Computed values

Within r²SCAN, In8 Sr3 (space group Immm) is found to have a real part of the dielectric function at 633 nm of -2.8 and an absorptive part ε$_2$ of the complex permittivity for 633 nm light of 22.
Au1 Ba1 Mg3 (space group Pm$\bar{3}$m) was studied in r²SCAN, where its real part of the dielectric function at 633 nm equals -0.44 and its absorptive part ε$_2$ of the complex permittivity for 633 nm light equals 19.
Within r²SCAN, Fe1 Ir1 Zr2 (space group Fm$\bar{3}$m) is found to have a real part of the dielectric function at 633 nm of 3.7 and an absorptive part ε$_2$ of the complex permittivity for 633 nm light of 18.
Within r²SCAN, Rh3 Y4 Zn1 (space group Pmmm) is found to have a real part of the dielectric function at 633 nm of -6.5 and an absorptive part ε$_2$ of the complex permittivity for 633 nm light of 11.
Ga1 La1 Pt2 (space group Pnma) was studied in r²SCAN, where its real part of the dielectric function at 633 nm equals 5.4 and its absorptive part ε$_2$ of the complex permittivity for 633 nm light equals 27.
Within r²SCAN, Ca1 Ni2 Zn4 (space group I4/mmm) is found to have a real part of the dielectric function at 633 nm of -2.3 and an absorptive part ε$_2$ of the complex permittivity for 633 nm light of 13.
Within r²SCAN, In1 La3 Y1 (space group Cmcm) is found to have a real part of the dielectric function at 633 nm of -11 and an absorptive part ε$_2$ of the complex permittivity for 633 nm light of 24.
Co1 Ga1 Pt1 Sc1 (space group F$\bar{4}$3m) was studied in r²SCAN, where its real part of the dielectric function at 633 nm equals 2.4 and its absorptive part ε$_2$ of the complex permittivity for 633 nm light equals 17.
As1 Cd1 Pd5 (space group P4/mmm) was studied in r²SCAN, where its real part of the dielectric function at 633 nm equals -5.0 and its absorptive part ε$_2$ of the complex permittivity for 633 nm light equals 22.
K3Au2 (space group Immm) was studied in r²SCAN, where its real part of the dielectric function at 633 nm equals 2.5 and its absorptive part ε$_2$ of the complex permittivity for 633 nm light equals 4.9.
Ir2 Si1 V1 (space group P4/mmm) was studied in r²SCAN, where its real part of the dielectric function at 633 nm equals 20 and its absorptive part ε$_2$ of the complex permittivity for 633 nm light equals 20.
Within r²SCAN, Al3 Pd2 Sr1 (space group P6/mmm) is found to have a real part of the dielectric function at 633 nm of -9.2 and an absorptive part ε$_2$ of the complex permittivity for 633 nm light of 11.
Au5 Ca2 Zn12 (space group R$\bar{3}$m) was studied in r²SCAN, where its real part of the dielectric function at 633 nm equals -18 and its absorptive part ε$_2$ of the complex permittivity for 633 nm light equals 14.
Ir2 Mo1 Si1 (space group P4/mmm) was studied in r²SCAN, where its real part of the dielectric function at 633 nm equals 14 and its absorptive part ε$_2$ of the complex permittivity for 633 nm light equals 23.
ScNi2B4 (space group Immm) was studied in r²SCAN, where its real part of the dielectric function at 633 nm equals 0.00 and its absorptive part ε$_2$ of the complex permittivity for 633 nm light equals 19.
Pd7Au3Zn2 (space group Fmmm) was studied in r²SCAN, where its real part of the dielectric function at 633 nm equals -7.7 and its absorptive part ε$_2$ of the complex permittivity for 633 nm light equals 17.
LuRhIn (space group Pnma) was studied in r²SCAN, where its real part of the dielectric function at 633 nm equals 0.40 and its absorptive part ε$_2$ of the complex permittivity for 633 nm light equals 16.
Within r²SCAN, Zr2TiAgO (space group P4/mmm) is found to have a real part of the dielectric function at 633 nm of -1.1 and an absorptive part ε$_2$ of the complex permittivity for 633 nm light of 22.
Ni2AuSe4 (space group P-1) was studied in r²SCAN, where its real part of the dielectric function at 633 nm equals -1.3 and its absorptive part ε$_2$ of the complex permittivity for 633 nm light equals 13.
Ca2 Ge1 Pt1 (space group P2$_1$/m) was studied in r²SCAN, where its real part of the dielectric function at 633 nm equals -0.95 and its absorptive part ε$_2$ of the complex permittivity for 633 nm light equals 9.5.
Within r²SCAN, Al3 Fe2 (space group I4/mmm) is found to have a real part of the dielectric function at 633 nm of 7.2 and an absorptive part ε$_2$ of the complex permittivity for 633 nm light of 17.
AgNi2Se3 (space group P-3m1) was studied in r²SCAN, where its real part of the dielectric function at 633 nm equals 1.7 and its absorptive part ε$_2$ of the complex permittivity for 633 nm light equals 22.
Within r²SCAN, Pt2 Rh2 W1 (space group C2/m) is found to have a real part of the dielectric function at 633 nm of -2.1 and an absorptive part ε$_2$ of the complex permittivity for 633 nm light of 45.
Within r²SCAN, ScNi2Zn (space group Fm-3m) is found to have a real part of the dielectric function at 633 nm of -4.1 and an absorptive part ε$_2$ of the complex permittivity for 633 nm light of 13.